Y2Rh5SnSi2 (space group P4/mbm) / r²SCAN / bulk modulus 161 GPa